* Ca2Y3Te6 (C2/m): r2SCAN+rVV10 luminous transmittance of a 10 nm thick film 76 %, width of the hyperbolic region 0.03 eV, avg. Im ε_inter for λ from 800 to 2500 nm 0.04